orthorhombic BaAl2Se4 in Cccm, #66, mobile electrons | r2SCAN + SOC | maximum power factor per unit relaxation time (PF/τ) at 300 K: 4.7 ×10¹⁰ W/(m K² s)
rhombohedral ordered Ga0.5Al0.5F3 in R-3, #148, holes | HSE06 + SOC (remark: The holes are so heavy that they may hop rather than move in bands, which the calculation assumes) | maximum power factor per unit relaxation time (PF/τ) at 300 K: 22 ×10¹⁰ W/(m K² s) | maximum power factor per unit relaxation time (PF/τ) at 600 K: 30 ×10¹⁰ W/(m K² s) | maximum power factor per unit relaxation time (PF/τ) at 900 K: 29 ×10¹⁰ W/(m K² s)
CaSO4·2H2O gypsum, holes | r2SCAN + SOC (remark: The holes are so heavy that they may hop rather than move in bands, which the calculation assumes) | maximum power factor per unit relaxation time (PF/τ) at 300 K: 8.9 ×10¹⁰ W/(m K² s) | maximum power factor per unit relaxation time (PF/τ) at 600 K: 9.9 ×10¹⁰ W/(m K² s) | maximum power factor per unit relaxation time (PF/τ) at 900 K: 10 ×10¹⁰ W/(m K² s)
Ca2Ag3AsO6 in C2/m, holes | r2SCAN + SOC | maximum power factor per unit relaxation time (PF/τ) for Seebeck magnitudes ≥ 100 μV/K at 300 K: 12 ×10¹⁰ W/(m K² s)